{"compound": "NiK2F6", "space_group": "Fm-3m", "method": "LDA", "cell volume (36 atoms) [Å³]": 463.5}